Compound	Symmetry	Theory	Remark	Result
lithium metasilicate	Cmc21	PET-MAD-S 1.6 (machine-learned potential)	-	unit cell volume 233.0 Å³; number of atoms in the cell 24; volume per atom 9.710 Å³
CdPbGe2P4	I-4	DFT (PBEsol)	-	unit cell volume 369.8 Å³; number of atoms in the cell 16
CdCoSe2	Cm	DFT (PBEsol)	-	unit cell volume 185.2 Å³; number of atoms in the cell 8
Ni2Mo2Si3Ge	P4mm	BEEF-vdW	-	unit cell volume 106.2 Å³; number of formula units Z 1; volume per atom 13.28 Å³
double perovskite tricalcium tungstate	-	HSE06 hybrid DFT	-	unit cell volume (Z = 2) 257.2 Å³; volume per atom 12.86 Å³
TaNbRu2	I4/mmm	PET-MAD-S 1.6 (machine-learned potential)	doubtful: it relaxed to a cell whose proportions differ from the given one's by over 8%	unit cell volume (8 atoms) 126.3 Å³; volume per atom 15.78 Å³
Ag2SnCl6	R-3	r²SCAN+rVV10	-	unit cell volume (hexagonal axes, Z = 3) 646.6 Å³
LiV2Br6	P312	r²SCAN+U	-	unit cell volume 219.2 Å³; number of atoms in the cell 9
CsIn5Te8	C2/m	r²SCAN+rVV10	-	unit cell volume (Z = 2) 975.0 Å³; volume per atom 34.82 Å³
Be2CdZnTe3Se	Cm	revPBE+D3	-	unit cell volume 396.2 Å³; number of formula units Z 2
Si5Sn	I-4m2	vdW-DF3-opt2	-	unit cell volume (12 atoms) 269.5 Å³
U5AlC3	R-3m	r2SCAN meta-GGA	-	unit cell volume (hexagonal axes, Z = 6) 819.2 Å³
Au2Cu3	C2/m	PET-OMAD-S (machine-learned potential)	-	unit cell volume (10 atoms) 137.2 Å³
Ag2BiSbF8	I4/mmm	DFT (PBEsol)	-	unit cell volume (Z = 2) 353.4 Å³
CuMg5O6	C2/m	r2SCAN meta-GGA	-	unit cell volume 224.4 Å³; number of formula units Z 2
Cs4WSeO6	P3	PET-MAD-S 1.6 (machine-learned potential)	-	unit cell volume (12 atoms) 318.1 Å³
SnSiS4	I-4	DFT (PBEsol)	-	unit cell volume 295.6 Å³; number of atoms in the cell 12
Ti5ON4	I4/m	r2SCAN meta-GGA	-	unit cell volume (20 atoms) 191.0 Å³
WRh4Al3	P4/mmm	r²SCAN+SOC	-	unit cell volume 108.2 Å³; number of formula units Z 1
TiSnS4	P-3m1	PBE+D3(BJ)	-	unit cell volume (6 atoms) 122.6 Å³; volume per atom 20.43 Å³
CaZnO2	P3m1	rigid-ion Morse (force field)	-	unit cell volume 59.89 Å³; number of formula units Z 1; volume per atom 14.97 Å³
stannite copper cadmium tin sulfide	I-42m	DFT-LDA	-	unit cell volume (16 atoms) 320.9 Å³
CdLaSn	P63/mmc	r2SCAN meta-GGA	-	unit cell volume 168.3 Å³; number of formula units Z 2
Co4C2AsCl	P-6m2	r2SCAN meta-GGA	-	unit cell volume (8 atoms) 86.20 Å³; volume per atom 10.77 Å³
Fe4S2TeSe	P4mm	rev-vdW-DF2	-	unit cell volume 143.3 Å³; number of formula units Z 1; volume per atom 17.92 Å³
TaTeSe	R3m	optB86b-vdW	-	unit cell volume (hexagonal axes, 9 atoms) 220.0 Å³
AgGa5S4Se4	P-42m	OFR2	-	unit cell volume (14 atoms) 319.2 Å³; volume per atom 22.80 Å³
HfPtBi	F-43m	DFT (PBE)	-	unit cell volume 285.8 Å³; number of formula units Z 4
YAg6Zn6	Immm	r2SCAN meta-GGA	-	unit cell volume (Z = 2) 431.1 Å³; volume per atom 16.58 Å³
Mg15ZnSe8S8	Fmm2	r²SCANh	-	unit cell volume (128 atoms) 3094 Å³; volume per atom 24.17 Å³
Tm4Ni3Ga16	P4/mmm	DFT (PBE)	-	unit cell volume (23 atoms) 401.1 Å³; volume per atom 17.44 Å³
barium manganese fluoride	Cmc21	BEEF-vdW	-	unit cell volume (Z = 4) 409.7 Å³